First-principles data

Compound & Symmetry & Method & Result \\
\hline
hexagonal Hf2Mn3Ru & P6_3/mmc & r²SCAN & abs(m_spin) on Mn (SOC) 2.89 μ_B \\
orthorhombic Gd2ThP3 & Immm & r²SCAN & abs(m_spin) on Gd (SOC) 7.00 μ_B \\